Computed values

When Ba$_6$TeSe$_5$ (space group C2/m, monoclinic) is calculated with r2SCAN+rVV10, the m*$_{DOS}$ (electrons) is 1.0 m0, the effective density of states at the conduction band edge at room temperature is 2.6e+19 cm⁻³, the energy of the next conduction band above the lowest one is 0.40 eV, the hole eff. mass is 0.85 m0, the density of states effective mass of holes is 1.7 m0 and the N$_V$ (300 K) is 5.7e+19 cm⁻³.